TlPO4 (I-4) | B1WC | unit cell volume: 211.7 Å³ | number of formula units Z: 2
cubic MgSc$_{3}$ (No. 221) | r2SCAN meta-GGA | volume of the unit cell: 98.00 Å³ | number of formula units Z: 1
orthorhombic AgDyBaTe$_{3}$ (No. 63) | r²SCAN+rVV10 | unit cell volume: 765.6 Å³ | number of formula units Z: 4
tetragonal CoMn$_{2}$ (No. 141) | MACE-MPA-0 (machine-learned potential) (remark: not the ground state) | volume of the conventional unit cell: 259.9 Å³ | number of atoms in the cell: 24
monoclinic TiBr$_{2}$Cl$_{2}$ (No. 3) | PET-MAD-S 1.6+D3(BJ) (machine-learned potential) | cell volume: 273.7 Å³ | number of formula units Z: 2 | volume per atom: 27.37 Å³
trigonal SnCuThH (No. 156) | r2SCAN meta-GGA | volume of the conventional unit cell: 72.24 Å³ | number of formula units Z: 1
tetragonal HfO$_{2}$ (No. 87) | GGA-PBEsol | volume of the conventional unit cell: 333.1 Å³ | number of atoms in the cell: 24 | volume per atom: 13.88 Å³
trigonal TiSnHfN$_{3}$ (No. 156) | MACE-MPA-0 (machine-learned potential) | conventional cell volume (Z = 1): 80.53 Å³
rhombohedral Ga$_{2}$AlScO$_{6}$ (No. 146) | SevenNet-l3i5 (machine-learned potential) | volume of the conventional unit cell (hexagonal axes, 30 atoms): 306.6 Å³
Fr₂CsAuF₆ (Fm3̄m) | GGA-PBEsol | unit cell volume (Z = 4): 907.3 Å³
tetragonal AgSr$_{2}$ (No. 139) | BLYP | conventional cell volume: 226.7 Å³ | number of atoms in the cell: 6
monoclinic PtIrCa$_{4}$ (No. 15) | SevenNet-l3i5 (machine-learned potential) | cell volume V: 656.4 Å³ | number of formula units Z: 4 | volume per atom: 27.35 Å³